Simulation summary

Ca2RhZrO6 (P21/c), at 300 K / r²SCAN / cubic forces at classical thermal displacements percent of harmonic: 16 / four phonon percent of heat carrying phonons scattering: 7 / tunnelling percent of conductivity: 9
VCuZn6 (P4/mmm) / PBEsol / volume: 13.2 Å³/atom
triclinic Br8CsH2Pu (P-1) / r2SCAN+rVV10 / energy above hull: 42 meV/atom / cohesive energy: 2.84 eV/atom / density: 4.61 g/cm³ / formation energy with spin-orbit coupling: -1.112 eV/atom
orthorhombic FeIrPtTi (Pmmm) / PBEsol+DMFT / largest lasting moment of a d shell in the paramagnet: 1.901 μB / largest instantaneous moment of a d shell: 2.409 μB / mass enhancement of the quasiparticles: 3.668
LaCuO3 (R-3c) / AM05 / density of states within about 0.4 eV of the Fermi level: 0.268 states/eV per atom
tetragonal Fe3In16La4 (P4/mmm) / r²SCAN / mean Bader charge (La): 1.28 e / mean Bader charge (Fe): -0.07 e / mean Bader charge (In): -0.31 e
tetragonal BaPt2Sc2 (I4/mmm), Mg incorporated on the Sc sublattice (Mg_Sc), 1 in every 10 substituted / HSE06 / density of states within about 0.4 eV of the Fermi level: 0.562 states/eV per atom
orthorhombic AgCu2In2MgY3 (Amm2) / r²SCAN / quadrupole coupling size (In): 144 MHz / highest NQR line (In): 23.9 MHz
hexagonal BaPd4Sn2Sr (P-6m2) / r²SCAN / electrons per atom (filled shells, Sn 5p): 3.1 / band centre from the Fermi level (filled shells, Sn 5p): -2.73 eV
triclinic C7H11N3O2S (P-1) / r2SCAN+rVV10 / energy above hull: 194 meV/atom / cohesive energy: 4.53 eV/atom / density: 1.57 g/cm³
triclinic C14H24Cu2O22 (P-1) / r2SCAN+rVV10 / volume: 8.1 Å³/atom
tetragonal Al4IrNpSi2 (P4/mmm) / r²SCAN / field gradient Vzz (Al): 3.36 ×10²¹ V/m² / field gradient's asymmetry (Al): 0.81 / quadrupole coupling size (Al): 11.9 MHz / highest NQR line (Al): 3.25 MHz / field gradient's asymmetry (Si): 0.19